Calculated properties

[r2SCAN meta-GGA] Sr3PbO4 (I-43m): net magnetic moment = 0.00 μB/formula unit
[r²SCAN+rVV10] BeSnAsP (Cc): net magnetic moment = 0.00 μB per formula unit
[r²SCAN+rVV10] Ag₃Cd₂Cl₈ (C2/m): magnetic moment = 0.00 μB per formula unit
[r²SCAN+D4] Li₂NbN₂ (P-3m1): magnetic moment = 0.00 μB per formula unit
[r2SCAN meta-GGA] TiVS₄ (P-3m1) (remark: another spin order may be lower): total magnetic moment = 0.97 μB per formula unit
[r²SCAN+U] YMnFeO₅ (Pbam): magnetic moment = 2.0 μB/formula unit
[r²SCAN+rVV10] RbPbSb (Pnma): total magnetic moment = 0.00 μB per formula unit
[r2SCAN meta-GGA] RuSbS (P2₁/c): total magnetic moment = 0.00 μB/formula unit
[r²SCAN+rVV10] BiSe (P4/nmm): net magnetic moment = 0.00 μB/formula unit
[r²SCAN+rVV10] BaSr₂B₂N₄ (I4/mmm): net moment = 0.00 μB/formula unit
[optB86b-vdW] FeAl (Pm-3m): total spin moment = 0.7 μB per formula unit
[r2SCAN meta-GGA] La₄Ag₂O (I4/mmm): net magnetic moment = 0.00 μB per formula unit
[DFT (PBE)] Ni8As (I4/mmm): total magnetic moment = 2.70 μB/formula unit
[r2SCAN meta-GGA] orthorhombic ScRuSi: magnetic moment = 0.00 μB per formula unit
[r2SCAN meta-GGA] MgZr(BO₃)₂ (R-3): magnetic moment = 0.00 μB per formula unit
[AM05] Mg₂CoAs₂O₈ (P-1) (remark: another spin order may be lower): net moment per formula unit = 3.00 μB